Calculated properties

orthorhombic TiRhAu$_2$ (Pmmn); DFT (r2SCAN); unit-cell volume (8 atoms) 126.6 Å³